Task: estimate the r²SCAN+U result for NiSO4 in Pnma.
Answer: unit cell volume (24 atoms) 264.5 Å³